Fe4Ni15V (P4/mmm, no. 123)
functional: r2SCAN meta-GGA
ΔH_f: -0.14 eV per atom

AsP3Pb4 (R-3, no. 148), (0001) surface
functional: r2SCAN+rVV10
E_vac − E_F: 5.05 eV